{"formula": "Cd2Si2SbPAs2", "sg": "No. 5", "xc": "r2SCAN meta-GGA", "hole effective mass mh* harmonically averaged over directions [m₀]": 0.158, "shear modulus (VRH average) [GPa]": 33.46, "E_VRH [GPa]": 85.99, "energy of mixing ΔE_mix (reference states: CdSiPAs and CdSiSbAs, both in space group I212121) [meV per atom]": 3.199, "νH": 0.285, "polycrystalline P-wave velocity [km s⁻¹]": 4.762}
{"formula": "LuScCu2O2Se2", "sg": "No. 99", "xc": "DFT (PBEsol)", "remark": "doubtful", "hole effective mass mh* harmonically averaged over directions [m₀]": 0.475}
{"formula": "InAl4PAs4", "sg": "Cm", "xc": "r2SCAN meta-GGA", "hole effective mass mh* harmonically averaged over directions [m₀]": 0.294}
{"formula": "In3Ga3SbAs5", "sg": "No. 25", "xc": "mTASK", "hole effective mass mh* harmonically averaged over directions [m₀]": 0.093}
{"formula": "Be2Cd2SeTe3", "sg": "No. 38", "xc": "GLLB-SC", "hole effective mass mh* harmonically averaged over directions [m₀]": 0.282}
{"formula": "MgHg2S3", "sg": "No. 9", "xc": "revTPSS", "hole effective mass mh* harmonically averaged over directions [m₀]": 0.302}
{"formula": "SnH3BrClF", "sg": "No. 62", "xc": "vdW-DF-cx", "hole effective mass mh* harmonically averaged over directions [m₀]": 3.344}
{"formula": "H3GaNF3", "sg": "Aem2", "case": "+1.5% biaxial strain in the (010) plane", "xc": "r2SCAN meta-GGA", "remark": "doubtful", "hole effective mass mh* harmonically averaged over directions [m₀]": 4.646}
{"formula": "CsK2I3", "sg": "No. 164", "xc": "TASK", "hole effective mass mh* harmonically averaged over directions [m₀]": 1.763}
{"formula": "Ga2Al5Sb7", "sg": "R3m", "case": "+1% biaxial strain in the (0001) plane", "xc": "DFT (PBEsol)", "hole effective mass mh* harmonically averaged over directions [m₀]": 0.121, "E(ε) − E(0) [meV per atom]": 2.011, "average in-plane normal stress (+ tensile, − compressive) [GPa]": 1.119}
{"formula": "C4MnNS5", "sg": "No. 15", "xc": "DFT-LDA", "hole effective mass mh* harmonically averaged over directions [m₀]": 2.519}
{"formula": "PtSiS", "sg": "Pca21", "xc": "r2SCAN meta-GGA", "hole effective mass mh* harmonically averaged over directions [m₀]": 0.405}
{"formula": "Zr2Se5S", "sg": "No. 6", "xc": "r2SCAN+D3(BJ)", "hole effective mass mh* harmonically averaged over directions [m₀]": 0.462}
{"formula": "BaCdTiSe4", "sg": "No. 11", "case": "-1% isotropic strain within the (100) plane", "xc": "EV93", "hole effective mass mh* harmonically averaged over directions [m₀]": 1.222}
{"formula": "N3Br", "sg": "No. 36", "case": "pressurized to 4 GPa", "xc": "r2SCAN+D3(BJ)", "hole effective mass mh* harmonically averaged over directions [m₀]": 3.818}
{"formula": "KCuH2", "sg": "I-42d", "xc": "MN12-L", "hole effective mass mh* harmonically averaged over directions [m₀]": 0.748}
{"formula": "MgGeO3", "sg": "No. 11", "case": "under uniaxial strain of +3% in the [010] direction", "xc": "rev-vdW-DF2", "remark": "doubtful", "hole effective mass mh* harmonically averaged over directions [m₀]": 3.735}
{"formula": "MgBe3Ge4P8", "sg": "No. 5", "xc": "DFT (PBEsol)", "hole effective mass mh* harmonically averaged over directions [m₀]": 0.305, "median energy of optical excitations [eV]": 4.294, "energy of mixing ΔE_mix (reference states: MgGeP2 and BeGeP2, both in space group I-42d) [meV per atom]": 39.14}
{"formula": "SnGe6Se3Te4", "sg": "R3m", "xc": "rev-vdW-DF2", "remark": "doubtful: the gap is so narrow that the bands may be inverted", "hole effective mass mh* harmonically averaged over directions [m₀]": 0.666}
{"formula": "LiAlSnS4", "sg": "I-4", "xc": "HISS", "remark": "doubtful", "hole effective mass mh* harmonically averaged over directions [m₀]": 1.681}
{"formula": "Cs2RbNbSe3Te", "sg": "No. 8", "xc": "DFT-LDA", "hole effective mass mh* harmonically averaged over directions [m₀]": 1.619, "energy of mixing ΔE_mix (reference states: Rb3NbSe3Te and Cs3NbSe3Te, both in space group R3m) [meV per atom]": 2.577}
{"formula": "BeZn4S4Te", "sg": "R3m", "xc": "DFT (PBEsol)", "remark": "doubtful: the gap is so narrow that the bands may be inverted", "hole effective mass mh* harmonically averaged over directions [m₀]": 0.267}
{"formula": "C10H12As2O4", "sg": "P-1", "xc": "r2SCAN+D3(BJ)", "remark": "doubtful", "hole effective mass mh* harmonically averaged over directions [m₀]": 3.696}
{"formula": "ZrOHI", "sg": "No. 166", "xc": "r2SCAN+D3(BJ)", "hole effective mass mh* harmonically averaged over directions [m₀]": 0.540}